FrTmHgSe3 [No. 63]; r²SCAN+rVV10 (remark: 4f levels left out); E_hull: 1 meV atom⁻¹; mass per unit volume: 7.42 g/cc; ΔHf (incl. SOC): -1.427 eV/atom
Ba2MgSbO6 [Fm-3m], Si substituting for Sb, 1 in 4; PBEsol (remark: doubtful: the average over energy may be far from the value at the Fermi level itself, and can even change the other way); density of states N(E) averaged over approximately EF ± 0.4 eV: 0.615 states/eV per atom
RbCu2OsCl8 [No. 2]; HSE06; calculated min. direct gap: 0.67 eV
Ba2PtCu6Ga [R-3m]; r²SCAN; Ba 5d contribution to N(EF) in states per eV per Ba atom: 0.57; Pt 5d contribution to N(EF) in states per eV per Pt atom: 0.29; Cu 3d contribution to N(EF) in states per eV per Cu atom: 0.085; Ga 4s contribution to N(EF) in states per eV per Ga atom: 0.057; Ga 4p contribution to N(EF) in states per eV per Ga atom: 0.33